{"formula": "BaTaSbO6", "sg": "P-31c, no. 163", "case": "temp. 300 K", "xc": "r2SCAN", "phonon frequency below which 50% of the heat is carried [cm⁻¹]": 56, "phonon frequency below which 90% of the heat is carried [cm⁻¹]": 202}
{"formula": "Rh2Pt6Zn", "sg": "C2/m, no. 12", "xc": "r2SCAN", "calculated E_g^SOC [eV]": 0.00}